First-principles data

[DFT-r2SCAN] intermetallic Rh7Ir5 in Cmmm, no. 65: abs. cross section per particle volume (small sphere in water, 400–700 nm) = 6.4 μm²/μm³, abs. cross section per particle volume (small sphere in water, 700–1350 nm) = 1.6 μm²/μm³
[DFT-r2SCAN] Ag4ZnAl in Cmmm: abs. cross section per particle volume (small sphere in water, 400–700 nm) = 24 μm²/μm³, abs. cross section per particle volume (small sphere in water, 700–1350 nm) = 1.3 μm²/μm³